Ca$_{4}$AgO$_{5}$ (calcium silver oxide) in #87 / MACE-MPA-0 (machine-learned potential) / unit cell volume: 278.6 Å³ / number of formula units Z: 2
rock-salt titanium nitride / LDA / unit cell volume: 72.84 Å³ / number of atoms in the cell: 8
BaSrMg$_{5}$Hg$_{5}$ intermetallic in #47 / PET-OMat-S (machine-learned potential) / unit cell volume: 320.5 Å³ / number of formula units Z: 1 / volume per atom: 26.71 Å³
Tl$_{4}$CaBr$_{6}$ (thallium calcium bromide) in #128 / r2SCAN+rVV10 / unit cell volume: 699.6 Å³ / number of atoms in the cell: 22
NaGaGeSe3S in P1 / PBEsol / unit cell volume (7 atoms): 184.8 Å³
NaBaBiF$_{6}$ (sodium barium bismuth fluoride) in #143 / r2SCAN / unit cell volume: 136.6 Å³ / number of atoms in the cell: 9
Al2SSe2 in P-3m1 / rev-vdW-DF2 / unit cell volume (Z = 1): 104.3 Å³
Zr$_{2}$PtPdGe$_{2}$ (zirconium platinum palladium germanide) in #187 / PET-OMAD-S (machine-learned potential) / unit cell volume (6 atoms): 101.4 Å³ / volume per atom: 16.90 Å³